Calculated properties

1. Zn<sub>6</sub>Au<sub>2</sub>CuTa<sub>3</sub> [Cmmm, No. 65]: LDA cell volume V (Z = 2) 347.3 Å³, volume per atom 14.47 Å³
2. RbCNS [Pbcm]: LDA cell volume V 331.0 Å³, number of atoms in the cell 16
3. SnGe<sub>2</sub>As<sub>3</sub> [C2/m, No. 12]: r²SCAN+rVV10 cell volume V (24 atoms) 606.7 Å³, volume per atom 25.28 Å³
4. TiS<sub>2</sub> [P4<sub>2</sub>/mnm, No. 136]: MACE-MPA-0 (machine-learned potential) cell volume V (6 atoms) 117.7 Å³